Calculated properties

| Formula | Symmetry | System | Theory | Result |
|---|---|---|---|---|
| C₁₃H₉ClN₂O₄ | No. 2 | - | hybrid DFT (HSE06) | calculated E_g (direct) 3.24 eV; calculated band gap with SOC 3.21 eV |
| Ca2Mg2(CN2)N2 | P63/mmc | - | hybrid DFT (HSE06) | calculated bandgap 3.97 eV |
| BiIn₃S₄ | No. 9 | H at an interstitial site (Hᵢ), at the allowed chemical potentials that minimize its formation energy | r2SCAN+rVV10 with HSE06 band edges | formation energy at the VBM for charge state +1 0.00 eV; formation energy at the VBM for charge state 0 1.19 eV; formation energy at the VBM for charge state -1 2.91 eV |
| Y2Cu2Ga | Cmmm | - | DFT (r2SCAN) | elastic stiffness constant C44 23.7 GPa; elastic stiffness constant C55 36.0 GPa; elastic stiffness constant C66 48.0 GPa |